Q: What does HSE06 hybrid DFT give for Hg3SeTe2 in C2 (remark: doubtful: two programs disagree under PBEsol)?
A: The average distance from Se to its 2 nearest neighbors is 2.500 Å.